GePb$_{2}$C$_{2}$ (space group R3m) | DFT (LDA) | unit cell volume (hexagonal axes, Z = 6): 554.0 Å³